Simulation summary

DFT (r2SCAN) run on AlF2Na5O8P2 (space group P-3) finished: computed smallest direct gap = 5.56 eV
DFT (r2SCAN) run on Ba-Sr-Ag compound BaSr3Ag (space group Pm-3m) finished: Vzz(Ba) = 0.00 ×10²¹ V/m², Vzz(Ag) = 0.00 ×10²¹ V/m²
r2SCAN+rVV10 run on Ca9Bi3N2 (space group P-3m1), (10-10) surface, ending in 2 Ca over CaBiN, 2 Ca and CaBiN finished: E_vac − EF = 3.03 eV
r2SCAN+U run on RbTiF4 (space group P4/mbm) finished: E_form = -3.53 eV/atom
DFT (r2SCAN) run on Th(CO3)2 (space group C2/c) finished: nearest-neighbour bond length d(C–O) = 1.25 Å, nearest-neighbour bond length d(Th–O) = 2.39 Å
PBEsol with spin–orbit coupling run on Nb-Bi compound Nb3Bi (space group Pm-3n) finished: transition temperature Tc calculated with μ* set to 0.10 = 0.82 K, transition temperature Tc calculated with μ* set to 0.16 = 0.11 K
DFT (r2SCAN) run on Am (space group P6_3/mmc) finished: ρλ figure of merit along the worst transport axis = 25.2 ×10⁻¹⁶ Ω m²
hybrid DFT (HSE06) run on wurtzite-derived CdGeN2, Ge_{Cd} (remark: further charges may be stable) finished: double donor level (2+/+) above Ev = 2.20 eV, double donor level (2+/+) below Ec = 0.07 eV, donor level (+/0) above Ev = 2.25 eV, donor level (+/0) below Ec = 0.02 eV
r2SCAN+rVV10 run on C9H9N5O (space group P-1) finished: effective mass of electrons = 3.70 mₑ
hybrid DFT (HSE06) run on HfO2 (space group Pca21), Ti on Hf's site next to Y on Hf's site (remark: the host may rearrange around Ti_Hf–Y_Hf(+1)) finished: donor level (+/0) above Ev = 0.59 eV, donor level (+/0) below Ec = 5.49 eV
hybrid DFT (HSE06) run on 15R-CSi, Ni_{Si}, site 3a at 0 0 0 finished: donor level (+/0) above Ev = 0.42 eV, donor level (+/0) below Ec = 2.43 eV, acceptor level (0/-) above Ev = 0.96 eV, acceptor level (0/-) below Ec = 1.89 eV, double acceptor level (-/2-) above Ev = 2.36 eV, double acceptor level (-/2-) below Ec = 0.50 eV
DFT (r2SCAN) run on CaZn7O8 (calcium zinc oxide) (space group P3m1) (remark: without LO-TO splitting) finished: highest Γ-point phonon frequency = 558 cm-1
PET-OMat-S (machine-learned potential) run on BaMoS4 (barium molybdenum sulfide) (space group I4_1/a), +2.4% biaxial strain in the (001) plane finished: atomic volume = 29.7 A^3/atom
DFT (LDA) run on PtS (space group P42/mmc) finished: computed width of the largest electronic gap close to EF = 0.308 eV, computed gap between the highest occupied and lowest unoccupied levels = 0.308 eV; vs experiment: band gap 0.64 eV (tetragonal, B17, polycrystal, thermal gap, p-type)
r2SCAN+rVV10 run on K2VS3 (space group P-1) finished: net magnetization = 0.00 μB per atom
r2SCAN with spin–orbit coupling run on CrCoB (space group Fmmm) finished: spin magnetization = 0.44 T